According to r2SCAN, tetragonal NaTiO3 (P4mm, tetragonal) has a cell volume V of 65.15 Å³ and a number of atoms in the cell of 5.